Simulation summary

Fe$_{9}$Al$_{2}$In in P$\bar{3}$m1 by r²SCAN (remark: another spin order may be lower) → magnetic moment 22.10 μB per formula unit
Sb$_{8}$Se$_{3}$S$_{9}$ in P$\bar{1}$ by HSE06+D3 → magnetic moment per formula unit 0.00 μB
SmNbSi in P4/nmm by r²SCAN (remark: 4f moments left out) → total spin moment 0.69 μB per formula unit
CaNi$_{3}$SiGe$_{3}$O$_{12}$ in R$\bar{3}$ by HSE06 (remark: another spin order may be lower) → magnetic moment 6.0 μB per formula unit
Ni$_{2}$FeTaO$_{6}$ in R3 by OFR2 (remark: other calculations of this phase find no net moment) → total spin moment per formula unit 5.0 μB
Sr$_{7}$LaMn$_{8}$Se$_{8}$O$_{48}$ in P1 by r2SCAN+U (remark: the magnetic order is undecided) → total spin moment 1.00 μB per formula unit
CsCu$_{2}$Se$_{3}$ in Cmcm by r²SCAN → net moment per formula unit 0.00 μB
weissbergite (TlSbS2) in P-1 by HSE06+D3 → net magnetic moment 0.00 μB/formula unit
TlFeW$_{2}$O$_{8}$ in P2/c by r²SCAN → net moment 0.00 μB per formula unit
Ni$_{5}$Pt$_{6}$Zn in Immm by r²SCAN → magnetic moment per formula unit 6.52 μB
Ti$_{2}$IrZn$_{2}$ in Cmmm by r²SCAN → magnetic moment per formula unit 0.00 μB
Tl$_{3}$TeO$_{3}$F$_{3}$ in R3m by r²SCAN → total magnetic moment per formula unit 0.00 μB
Gd2Cu2Pb in P4/mbm by PBE+U → total spin moment 0.00 μB per formula unit
VTeSe$_{4}$ in C2/m by r2SCAN+rVV10 → total magnetic moment 1.10 μB/formula unit
LiBrF$_{4}$ in I$\bar{4}$ by r²SCAN → magnetic moment per formula unit 0.00 μB
Ba$_{3}$MnRu$_{2}$O$_{9}$ in R$\bar{3}$m by r2SCAN+U → magnetic moment 1.00 μB/formula unit
AlB2-type CrB$_{2}$ by TPSS (remark: other calculations of this phase find no net moment) → net magnetic moment 1.38 μB per formula unit
Ni$_{2}$V$_{2}$O$_{7}$ in C2/m by r2SCAN+rVV10 (remark: other calculations of this phase find no net moment) → magnetic moment per formula unit 4.00 μB
Ba$_{4}$B$_{11}$O$_{20}$F in Cmc2$_{1}$ by r²SCAN → net magnetic moment per formula unit 0.00 μB
Cs$_{2}$KMnF$_{6}$ in I4/mmm by r2SCAN+rVV10 (remark: the magnetic order is undecided) → net moment 4.0 μB/formula unit
TlCuFe2S4 in P4122, #91 by r2SCAN+rVV10 → magnetic moment 0.00 μB per formula unit
TaMo$_{2}$C$_{2}$ in P6$_{3}$cm by r²SCAN → net moment 0.00 μB/formula unit
Ta$_{7}$Fe$_{6}$B$_{8}$ in P6/m by r²SCAN → net magnetic moment 0.00 μB/formula unit
Ag$_{2}$PdBr$_{6}$ in C2/m by r2SCAN+rVV10 → total spin moment per formula unit 0.00 μB
cubic perovskite SrVO$_{3}$ by PBEsol (remark: doubtful) → total magnetic moment 0.27 μB/formula unit
SnGe$_{20}$Si$_{11}$ in I$\bar{4}$2m by r²SCAN → net moment 0.00 μB/formula unit
Mn$_{5}$S$_{6}$ in P$\bar{3}$1c by r²SCAN (remark: not the ground state) → net moment 23.00 μB per formula unit
SrGa$_{3}$Te$_{4}$ in P$\bar{3}$m1 by r2SCAN+rVV10 → magnetic moment 0.00 μB per formula unit
Al$_{2}$AsP in P$\bar{4}$m2 by r2SCAN+rVV10 → magnetic moment per formula unit 0.00 μB
Bi$_{4}$Se$_{5}$ in C2/m by r2SCAN+rVV10 → net magnetic moment 0.00 μB/formula unit
YO in Pmmn by r²SCAN → magnetic moment 0.00 μB/formula unit
Sr$_{2}$GaN in Pnma by r²SCAN → magnetic moment 0.00 μB per formula unit